Computed values

We ran r2SCAN+rVV10 on IrBa<sub>6</sub>O in P-31m and found that its local magnetic moment on Ir is -0.06 μB.

We ran r2SCAN on Sc3AuN2 in P6_3/mmc and found that its local magnetic moment on Au is 0.04 μB.

When LiGdW2O8 in P-1 is calculated with r2SCAN, the local magnetic moment on Gd is 6.88 μB.

When NiTaTi in Fmmm is calculated with r2SCAN, the local magnetic moment on Ti is 0.14 μB and the local magnetic moment on Ta is -0.04 μB.

We ran r2SCAN on AlFe<sub>2</sub>Ca in Pmma and found that its local magnetic moment on Ca is -0.09 μB and its local magnetic moment on Al is -0.09 μB.

When GaMgBa<sub>2</sub> in Cmcm is calculated with r2SCAN, the local magnetic moment on Ba is 0.08 μB and the local magnetic moment on Ga is -0.04 μB.

We ran r2SCAN+U on Hg<sub>2</sub>CeRbI<sub>8</sub> in P-1 and found that its local magnetic moment on Ce is 1.03 μB.

When ZnSr<sub>4</sub>Ba in P4/mmm is calculated with r2SCAN, the local magnetic moment on Ba is -0.07 μB and the local magnetic moment on Zn is 0.11 μB.